First-principles data

| formula | symmetry | method | result |
|---|---|---|---|
| ordered SnSe₀.₅Te₀.₅ | R3̄m | PET-OMAD-S (machine-learned potential) | unit cell volume (hexagonal axes) 343.0 Å³; number of atoms in the cell 12; volume per atom 28.58 Å³ |
| WO3 | Pm-3m | DFT (LDA) | unit cell volume 53.32 Å³; number of formula units Z 1; volume per atom 13.33 Å³ |
| MgCd₂S₃ | I4̄m2 | PET-OMAD-S (machine-learned potential) | unit cell volume 287.6 Å³; number of atoms in the cell 12 |
| TiSn₃Se₈ | P2/m | rVV10 | unit cell volume (Z = 1) 311.4 Å³ |
| Sc2BiSbSe2 | P4mm | DFT (LDA) | unit cell volume 140.2 Å³; number of atoms in the cell 6 |
| orthorhombic copper zinc silicon sulfide | - | r2SCANh | unit cell volume (16 atoms) 287.5 Å³; volume per atom 17.97 Å³ |
| Ti₃VC₂N₂ | Cmmm | MACE-MPA-0 (machine-learned potential) | unit cell volume (16 atoms) 152.0 Å³ |
| CaMn₂Ge₂ | I4/mmm | DFT (r2SCAN) | unit cell volume 189.0 Å³; number of atoms in the cell 10 |
| Ba₂Co₅Si₄ | Cmce | DFT-PBE | unit cell volume 736.6 Å³; number of atoms in the cell 44; volume per atom 16.74 Å³ |
| Hf₂Au | I4/mmm | rev-vdW-DF2 | unit cell volume 120.7 Å³; number of atoms in the cell 6 |
| RbNaCrO4 | P63 | r2SCAN+rVV10 | unit cell volume 251.3 Å³; number of formula units Z 2 |
| cubic zinc cyanide | P4̄3m | DFT (r2SCAN) | unit cell volume 203.8 Å³; number of formula units Z 2; volume per atom 20.38 Å³ |
| Ba₂TiSnO₆ | Fm3̄m | DFT (r2SCAN) | unit cell volume 536.1 Å³; number of atoms in the cell 40 |
| fluorite-type mercuric fluoride | - | DFT (r2SCAN) | unit cell volume (12 atoms) 172.0 Å³ |
| BeSiBi₂ | I4̄2d | DFT (r2SCAN) | unit cell volume 435.9 Å³; number of formula units Z 4; volume per atom 27.24 Å³ |
| silver antimony sulfide (AgSbS₂) | P4mm | MACE-MPA-0 (machine-learned potential) | unit cell volume 93.53 Å³; number of atoms in the cell 4 |
| Pb₂As | P3̄m1 | r2SCAN+rVV10 | unit cell volume (Z = 1) 86.73 Å³ |
| Zr₂Ti₂IrCu | P4/mmm | DFT-PBEsol | unit cell volume (Z = 1) 100.9 Å³; volume per atom 16.82 Å³ |
| MgMnV(PO₄)₂F₂ | P1̄ | r2SCAN+U | unit cell volume (15 atoms) 177.8 Å³ |
| Nb3SeS8 | C2/m | r2SCAN+D3(BJ) | unit cell volume 478.7 Å³; number of atoms in the cell 24 |
| In₃S₄ | C2/m | hybrid DFT (HSE06) | unit cell volume 324.0 Å³; number of formula units Z 2 |
| YbPd₄Pt | Cmmm | SevenNet-0 (machine-learned potential) | unit cell volume (12 atoms) 218.7 Å³ |
| Ba₂Rh₃InSn₄ | P4̄m2 | DFT (r2SCAN) | unit cell volume (Z = 1) 246.9 Å³ |
| WMoTaC₃ | P6̄ | hybrid DFT (HSE06) | unit cell volume 63.47 Å³; number of formula units Z 1 |
| WRh3Al4 | Pmmm | hybrid DFT (HSE06) | unit cell volume 108.8 Å³; number of formula units Z 1 |
| Sc₃Pd₂Hg | P4/mmm | DFT-PBEsol | unit cell volume 111.3 Å³; number of formula units Z 1 |
| Hf₂WTiO₈ | Cmm2 | PET-OMat-S (machine-learned potential) | unit cell volume 291.1 Å³; number of atoms in the cell 24; volume per atom 12.13 Å³ |
| Rh₂CoPtAl₄ | Cmmm | DFT-PBEsol | unit cell volume (Z = 2) 207.9 Å³ |
| ordered Zr₃In₀.₅Ga₀.₅ | Pm3̄ | rSCAN | unit cell volume (8 atoms) 172.8 Å³ |
| BaLaZn₂Ga₂ | P3̄m1 | DFT (r2SCAN) | unit cell volume (6 atoms) 154.0 Å³ |
| YInO₂S | P4mm | DFT (r2SCAN) | unit cell volume 88.81 Å³; number of formula units Z 1 |
| HfNbZr₂S₈ | C222 | GFN1-xTB (tight binding) | unit cell volume (24 atoms) 534.8 Å³ |